First-principles data

Compound	Symmetry	Case	Functional	Result
Mg3ZnO4	Pmmm	-	r²SCAN	electronic dielectric constant 3.38; ε_ionic 8.97; refractive index 1.84; optical birefringence 0.022; below-gap reflectance 0.087; high-frequency polarizability α_∞ 7.94 Å³ per formula unit
ilmenite-type ZnTiO₃	-	-	diffusion Monte Carlo on cohesion (with LDA's fixed nodes)	atomisation energy per atom calculated with diffusion QMC 5.32 eV/atom
monoclinic ordered CuAlSe₀.₅S₁.₅	C2	n-type carriers	HSE06 with spin–orbit coupling	Seebeck coefficient (1e+18 cm⁻³ doping, 900 K) -540 μV K⁻¹; Seebeck coefficient (1e+19 cm⁻³ doping, 900 K) -348 μV K⁻¹; Seebeck coefficient (1e+20 cm⁻³ doping, 900 K) -190 μV K⁻¹
Bi2GeO5	Cmc21	-	HSE	net magnetization 0.0 Bohr magnetons per atom